compound, symmetry, case, functional, result
Al2CuO4, #227, "Nb dopant on an Al site (NbAl), 1 in 8", MACE-MPA-0 (machine-learned potential), substitution energy 0.96 eV
C12H21N2NaS, #2, -, r²SCAN+rVV10, energy above hull 129 meV/atom; cohesive energy 4.34 eV/atom; density 1.26 g/cm³
GeAsSe, #12, "ultrathin sheet, 2 layers", r²SCAN+D3(BJ), cleavage energy 0.38 J/m²
CaZnS2O8, #12, -, r2SCAN, elastic constant (C11) 94.2 GPa; elastic constant (C12) 37.9 GPa; elastic constant (C13) 29.2 GPa; elastic constant (C22) 164 GPa; elastic constant (C23) 60.3 GPa; elastic constant (C33) 102 GPa